DFT results

| formula | space group | system | functional | electronic density of states near the Fermi level (within about 0.2 eV) [states/eV per atom] |
|---|---|---|---|---|
| HfIrSn | P-62m, no. 189 | - | HSE06 | 0.153 |
| MoZr$_{4}$ | C2/m, no. 12 | lattice parameters set to Ta$_{4}$Mo values | HSE06 | 0.915 |
| B$_{2}$In$_{2}$P$_{3}$Sb | R3m, no. 160 | - | BLYP | 0.036 |
| CrPt$_{3}$Ti$_{4}$ | P4/mmm, no. 123 | lattice parameters set to Ti$_{4}$CrNi$_{3}$ values | r2SCAN | 0.935 |